Task: estimate the DFT-PBEsol result for indium aluminum arsenide (In2AlAs3) in #21.
Answer: hole conductivity effective mass (directional harmonic mean) 0.068 m0 and energy relative to the I-4m2 ordering -3.447 meV/atom

Task: estimate the DFT (r2SCAN) result for B2 TiRu in Pm-3m.
Answer: theoretical density 8.58 g/cm3, cohesive energy 6.33 eV per atom and DOS(E_F) 0.23 per eV per atom

Task: estimate the r²SCAN+D4 result for bismuth bromide (BiBr3) in #63.
Answer: electron band mass 0.46 m0

Task: estimate the r²SCAN+rVV10 result for technetium chloride (TcCl3) in #189.
Answer: theoretical density 3.65 g/cm3, E_compound − E_competing phases 43 meV/atom and cohesive energy 3.59 eV per atom

Experiment gives unstrained GaAs (F-43m) a band gap of 1.43 eV (bulk).
Task: estimate the HSE06@PBE result for gallium arsenide (GaAs) (-4.5% equibiaxial strain in (001)).
Answer: computed E_g^dir 1.444 eV

Q: What does hybrid DFT (HSE06) give for Be3 I2 Te2 in #115?
A: The computed direct band gap is 3.25 eV.

Q: What does r²SCAN with spin-orbit coupling give for stannite Cu2HgGeS4 in #121?
A: The r2SCAN spin splitting at the conduction band minimum is 0.000 meV, the CBM Rashba splitting parameter calculated with r²SCAN is 0.09 eV Å, the r²SCAN single-axis weight of the spin polarisation at the bottom of the conduction band is 50 %, the r2SCAN overall share of conduction-band-edge spins along a single axis is 50 % and the valence-band-edge valley splitting calculated with r²SCAN is 0.000 meV.

Q: What does PET-OMAD-S (machine-learned potential) give for γ-TiAl (+3% equibiaxial strain in (001))?
A: The volume per atom is 16.1 Å³/atom.

Q: What does r²SCAN+U give for magnesium tungsten technetium oxide (MgWTcO6) in #113?
A: The volume per atom is 11.0 Å³/atom.

In experiments on BAs (F-43m) at ambient pressure, the density is 5.22 g/cm³. In experiments on BAs (cubic, F-43m) at ambient pressure, a = 4.777 Å (298 K).
Q: What does DFT-PBEsol give for c-BAs (pressure: 12 GPa)?
A: The a-axis length is 4.653 Å, the theoretical density is 5.653 g/cm3, the mean NN distance is 2.015 Å, the distance from arsenic to the closest atom in its first coordination shell is 2.015 Å, the longest center-to-vertex distance in the As coordination polyhedron is 2.015 Å and the relative volume variation is -7.106 %.

Task: estimate the r²SCAN result for GaSb, doped with 10^17.3 cm⁻³ Be, grown at 500 °C with anion share 0.7.
Answer: log10 hole carrier concentration (cm-3) 17.47, log₁₀ solid solubility (cm⁻³) 20.36 and solute supersaturation Δμ -0.851 eV

Task: estimate the a calculation of effective masses (r²SCAN on HSE06's structure, without spin-orbit coupling) result for MgCdS2 in P3m1.
Answer: lowest hole effective mass in any crystal direction 0.92 m0, maximum eigenvalue of the hole effective-mass tensor 4.54 m0, vertical energy spacing from the valence band edge to the next band below 0.00 eV, min[E_CB2(k) − E_CB1(k)] for k near the CBM (r2SCAN) 1.79 eV and minimum energy spacing between the highest and second-highest valence bands near the band edge 0.00 eV

Q: What does DFT-PBE give for silver magnesium sulfide (Ag2Mg3S4) in #23?
A: The theoretical density is 3.25 g/cm3, the E_compound − E_competing phases is 62 meV/atom and the cohesive energy is 3.34 eV per atom.

Q: What does r²SCAN+rVV10, calibrated give for GdSbBr6 in R3?
A: The IS (121Sb) is -9.74 mm/s.

Q: What does DFT (LDA) give for intermetallic SmPb2Sn in #123?
A: The E_form is -0.45 eV per atom.

Task: estimate the PET-OMAD-S (machine-learned potential) result for cesium sodium iodide (CsNa3I4) in #221.
Answer: θ_D from the mean sound velocity 128.0 K